Computed values

| compound | space group | functional | remark | result |
|---|---|---|---|---|
| Mg2NiIn3 | Cmcm | r2SCAN meta-GGA | - | Bader partial charge averaged over Mg sites 1.48 e; Bader partial charge averaged over Ni sites -1.54 e; Bader partial charge averaged over In sites -0.47 e |
| TbMgSb | P4/nmm | r²SCAN+rVV10 | 4f moments left out | total magnetic moment per atom 0.0 μB/atom |